Computed values

Calculations on Cs$_{2}$NaAmCl$_{6}$ (Fm$\bar{3}$m) with r2SCAN+rVV10 yield a net magnetic moment μ of 0.60 Bohr magnetons per atom. With hybrid DFT (HSE06), we obtain for a S-on-Cd antisite (S$_\text{Cd}$) in ordered Cd$_{0.5}$Zn$_{0.5}$S (Pna2$_{1}$) a charge-state transition level (2+/+) referenced to the VBM of 0.10 eV, a charge-state transition level (2+/+) under the CBM of 2.58 eV, a charge-state transition level (+/0) referenced to the VBM of 0.74 eV, a charge-state transition level (+/0) under the CBM of 1.95 eV, a charge-state transition level (0/-) referenced to the VBM of 1.75 eV and a charge-state transition level (0/-) under the CBM of 0.93 eV. Calculations on electrons in gamma-yttrium disilicate with r2SCAN + spin-orbit coupling yield a Seebeck coefficient at 900 K and a carrier concentration of 1e+18 cm⁻³ of -566 μV/K, a Seebeck coefficient at 900 K and a carrier concentration of 1e+19 cm⁻³ of -370 μV/K, a Seebeck coefficient at 900 K and a carrier concentration of 1e+20 cm⁻³ of -186 μV/K and a Seebeck coefficient at 900 K and a carrier concentration of 1e+21 cm⁻³ of -76 μV/K. Calculations on Fe2P3Se (Pm) with r2SCAN + spin-orbit coupling yield a magnetocrystalline anisotropy energy per unit volume of 0.12 MJ/m³ and a magneto-crystalline anisotropy energy E$_{MCA}$ of 0.030 meV per magnetic atom. With r2SCAN + spin-orbit coupling, we obtain for holes in LaHO (P4/nmm) a Seebeck coefficient at 300 K and a carrier concentration of 1e+18 cm⁻³ of 492 μV/K, a Seebeck coefficient at 300 K and a carrier concentration of 1e+19 cm⁻³ of 297 μV/K and a Seebeck coefficient at 300 K and a carrier concentration of 1e+20 cm⁻³ of 124 μV/K. Calculations on La$_{2}$Ir$_{4}$ZnP$_{3}$ (P$\bar{4}$m2) with DFT (r2SCAN) yield a plasma frequency ω$_{p}$ of 3.13 eV, a root mean square (RMS) electron velocity on the Fermi surface of 4.01 ×10⁵ m/s, a ρ·λ of 21.7 ×10⁻¹⁶ Ω m², a minimum plasma energy ħω_p of 1.90 eV, a largest principal plasma frequency of 3.59 eV and a figure of merit ρλ along the optimal transport axis of 16.7 ×10⁻¹⁶ Ω m². With r2SCAN+rVV10, we obtain for La$_{6}$P$_{2}$TeS$_{3}$ (C2/m) a C46 of -12.2 GPa. Calculations on a Ni substitutional on In (Ni$_\text{In}$) in ordered In$_{0.875}$Al$_{0.125}$As (F$\bar{4}$3m) (Wyckoff site 4a, x = 0, y = 0, z = 0) with hybrid DFT (HSE06) yield a charge-state transition level (0/-) referenced to the VBM of 0.24 eV and a charge-state transition level (0/-) under the CBM of 0.45 eV. Calculations on AgCdInS$_{3}$ (Cm) with r2SCAN+rVV10 and r2SCAN (remark: signs depend on the cell's orientation) yield an e$_{11}$ component of the piezoelectric stress tensor of 0.42 C/m2, an e$_{12}$ component of the piezoelectric stress tensor of -0.16 C/m2, an e$_{13}$ component of the piezoelectric stress tensor of -0.24 C/m2, an e$_{15}$ component of the piezoelectric stress tensor of -0.15 C/m2, an e$_{24}$ component of the piezoelectric stress tensor of 0.24 C/m2 and an e$_{26}$ component of the piezoelectric stress tensor of -0.15 C/m2. Calculations on AgAlSnTe$_{4}$ (I$\bar{4}$) with r2SCAN+rVV10 yield a B$_{0}$ of 30 GPa. Calculations on rhombohedral AgNSr<sub>2</sub> (R-3m) with r2SCAN+rVV10 yield a Pugh's ductility index (B/G) of 1.84, a P-wave velocity V$_{P}$ of 3.79 km/s, a shear-wave speed c$_{s}$ of 2.13 km/s, a Debye sound velocity v$_{D}$ of 2.37 km/s, a Debye temperature T$_{D}$ of 243 K and a κ$_{L}$,min of 0.53 W/(m·K). With r2SCAN with HSE06 band edges, we obtain for an Al substitutional on Si (Al$_\text{Si}$) in Ca$_{4}$SiN$_{4}$ (P2$_{1}$/c) (remark: further charges may be stable) a charge-state transition level (0/-) referenced to the VBM of 0.73 eV and a charge-state transition level (0/-) under the CBM of 1.74 eV. With DFT (r2SCAN), we obtain for NaAlH$_{3}$ (Imm2) a modulus of the aluminum nuclear quadrupole coupling e²Qq/h of 6.24 MHz and an Al NQR frequency ν$_{NQR}$ (highest line) of 1.73 MHz. Calculations on electrons in Cu$_{2}$CdSiTe$_{2}$S$_{2}$ (C2) with HSE06 + spin-orbit coupling yield a Seebeck coefficient at 600 K and a carrier concentration of 1e+18 cm⁻³ of -370 μV/K, a Seebeck coefficient at 600 K and a carrier concentration of 1e+19 cm⁻³ of -190 μV/K and a Seebeck coefficient at 600 K and a carrier concentration of 1e+20 cm⁻³ of -107 μV/K. Calculations on Cu$_{3}$POSe$_{3}$ (Cm) with DFT (r2SCAN) yield an e-ph coupling parameter for 0.1 doped holes per atom using the r²SCAN functional of 0.37, a logarithmic average phonon frequency ω$_{log}$ at 0.1 holes per atom in r2SCAN of 10.3 meV, a superconducting critical temperature T$_{c}$ at a hole doping of 0.1 per atom (anisotropic theory, r2SCAN) of 0.3 K and a superconducting critical temperature T$_{c}$ at a hole concentration of 0.1 per atom in r2SCAN of 0.3 K. With DFT-PBEsol, we obtain for TiVNiSi$_{3}$ (Amm2) (lattice fixed to that of TiNbNiSi$_{3}$) an electronic density of states near the Fermi level (within about 0.2 eV) of 0.726 states/eV per atom. Calculations on NaTlCa$_{2}$Br$_{6}$ (R3) with r2SCAN+rVV10 yield an energy above hull (E$_{hull}$) of 36 meV atom⁻¹, an atomisation energy per atom of 3.59 eV per atom, a calculated density of 4.01 g/cm³ and an energy of formation including the spin-orbit interaction of -1.886 eV per atom. Calculations on TmNiB4 (Pbam) with DFT (r2SCAN) yield a L* (CIELAB colour) of 68, a color coordinate a* of 4, a colour coordinate b* of 1 and a chroma in the CIE L*a*b* colour space of 4. Calculations on Ca$_{2}$Hf$_{7}$O$_{16}$ (R$\bar{3}$) with DFT (r2SCAN) yield a net magnetic moment μ of 0.00 Bohr magnetons per atom. With hybrid DFT (HSE06), we obtain for interstitial B (B$_\text{i}$) in amorphous Zr$_{0.1818}$Al$_{0.1818}$O$_{0.6364}$ (average over sites) (remark: this method failed its lab check; a learned potential made the glass) a charge-state transition level (2+/+) referenced to the VBM of 3.76 eV, a charge-state transition level (2+/+) under the CBM of 1.51 eV, a charge-state transition level (3+/+) referenced to the VBM of 3.88 eV and a charge-state transition level (3+/+) under the CBM of 1.39 eV. With r2SCAN+rVV10, we obtain for Sr2AuAs (Amm2) an average Bader volume per Sr atom of 20.1 Å^3, an average Bader volume per Au atom of 36.2 Å^3 and an average Bader volume per As atom of 37.1 Å^3. With Stillinger-Weber (force field), we obtain for Cd$_{3}$HgSeTe$_{3}$ (P3m1) a stiffness matrix element C44 of 18.35 GPa, a Poisson's ratio (Voigt–Reuss–Hill average) of 0.304, an aggregate compressional wave velocity V$_{P}$ of 3.350 km/s, an aggregate shear-wave velocity V$_{S}$ of 1.778 km/s and a Debye temperature Θ$_{D}$ from the average sound velocity of 185.8 K. With DFT (r2SCAN), we obtain for Fe$_{3}$Pd$_{6}$Al (P2$_{1}$/m) a spontaneous magnetization of 0.91 T and a spin polarization at the Fermi level of -45 %. With DFT (r2SCAN), we obtain for La2HgC2 (C2/c) a ρ × λ (worst axis) of 40.2 ×10⁻¹⁶ Ω m². Calculations on Ti$_{2}$NbN (R$\bar{3}$m) with DFT (r2SCAN) yield a mean atoms-in-molecules (AIM) charge on Ti of 1.30 e, a mean atoms-in-molecules (AIM) charge on Nb of -0.75 e and a mean atoms-in-molecules (AIM) charge on N of -1.86 e. With DFT (r2SCAN), we obtain for Ca$_{8}$RhZn$_{2}$ (C2/m) a ħω_p (intraband, unscreened) of 2.55 eV, a minimum principal-axis bare plasma energy ħω_p,min of 2.37 eV, a lowest volume plasmon energy E$_{p}$ of 9.83 eV, a −ε$_{1}$/ε$_{2}$ at 633 nm of 0.66, an opaque-surface solar absorptance α$_{sol}$ of 37 % and a visible transmittance T$_{vis}$ at a film thickness of 10 nm of 43 %. Calculations on F on S's site in BaCu2SnS4 (P3121) (site 6c at 0.06 0.56 0.05) with hybrid DFT (HSE06) yield a charge-state transition level (+/-) referenced to the VBM of 0.96 eV and a charge-state transition level (+/-) under the CBM of 0.64 eV. Calculations on Pb$_{7}$Bi$_{4}$Se$_{13}$ (C2/m) with r2SCAN+rVV10 yield a Bi–Se nearest-neighbor distance of 2.77 Å and a Pb–Se nearest-neighbor distance of 2.89 Å. Calculations on TiW$_{2}$NbC$_{4}$ (Pmm2) with optPBE-vdW yield an electronic density of states near the Fermi level (within about 0.2 eV) of 0.402 states/eV per atom. With DFT (r2SCAN), we obtain for Sc$_{3}$Ru$_{3}$GaGe$_{2}$ (P$\bar{6}$2m) a mean atoms-in-molecules (AIM) charge on Sc of 1.58 e, a mean atoms-in-molecules (AIM) charge on Ru of -0.91 e, a mean atoms-in-molecules (AIM) charge on Ga of -0.02 e and a mean atoms-in-molecules (AIM) charge on Ge of -1.00 e. Calculations on MgPdAgIn (F$\bar{4}$3m) with DFT (r2SCAN) yield a ħω_p (intraband, unscreened) of 8.17 eV, a lowest volume plasmon energy E$_{p}$ of 2.24 eV, a transparency window width above the plasmon energy of 0.00 eV, a −ε$_{1}$/ε$_{2}$ at 633 nm of 5.1, an opaque-surface solar absorptance α$_{sol}$ of 23 % and a visible transmittance T$_{vis}$ at a film thickness of 10 nm of 69 %. With PBEsol+DMFT, we obtain for chi-WCo$_{3}$ (+2.4% biaxial strain parallel to (0001), zero out-of-plane strain) a maximum dynamically screened moment of a d shell in the paramagnetic state of 0.235 Bohr magnetons, a max. instantaneous d moment of 1.473 Bohr magnetons and an effective mass enhancement of 1.532.